Calculated properties

formula	space group	method	remark	result
monoclinic WO₃ (tungsten trioxide)	P2₁/c, #14	HSE06	doubtful	volume of the conventional unit cell (16 atoms) 220.0 Å³
monoclinic Zr₂V₂C₃N	C2/m, #12	r²SCAN	-	volume of the conventional unit cell (Z = 2) 171.8 Å³
monoclinic Na₂GaAlSn₄	P2₁, #4	r²SCAN	-	volume of the conventional unit cell 434.4 Å³; number of formula units Z 2
Nb3Au2	I4/mmm	r²SCAN	-	volume of the conventional unit cell (10 atoms) 176.7 Å³
rock-salt magnesium oxide	-	LDA	-	volume of the conventional unit cell 73.34 Å³; number of atoms in the cell 8
tetragonal Pb₂TiNbO₆	P4/mmm, #123	SevenNet-l3i5 (machine-learned potential)	-	volume of the conventional unit cell 132.4 Å³; number of formula units Z 1; volume per atom 13.24 Å³
ZrMnZn2Cu2	Imm2	r²SCAN	-	volume of the conventional unit cell 173.1 Å³; number of atoms in the cell 12
rhombohedral Ca₂AuN	R3m, #160	PET-OMAD-S (machine-learned potential)	-	volume of the conventional unit cell (hexagonal axes) 233.3 Å³; number of atoms in the cell 12
tetragonal VWGe₂Si₂	P4/mmm, #123	optB88-vdW	-	volume of the conventional unit cell (Z = 1) 87.23 Å³
Cd3STe2	Imm2	PET-OMat-S+D3(BJ) (machine-learned potential)	-	volume of the conventional unit cell 374.5 Å³; number of atoms in the cell 12; volume per atom 31.21 Å³
CoIn2	P4/mmm	r²SCAN+rVV10	-	volume of the conventional unit cell 56.77 Å³; number of atoms in the cell 3
cubic NbAs₂ (niobium diarsenide)	Pa3̄, #205	r²SCAN	-	volume of the conventional unit cell 256.7 Å³; number of atoms in the cell 12; volume per atom 21.39 Å³